| Crystal | Symmetry | Method | Result |
|---|---|---|---|
| Tl3AsSe4 | Pnma | r²SCAN+rVV10 | energy above hull 0.0 meV/atom; cohesive energy 2.95 eV/atom; density 7.02 g/cm³; formation energy with spin-orbit coupling -0.282 eV/atom |
| ZnBeSi2N4 | I-4 | DFT (r2SCAN) | refractive indices for light polarised (across c) 2.147; refractive indices for light polarised (along c) 2.145 |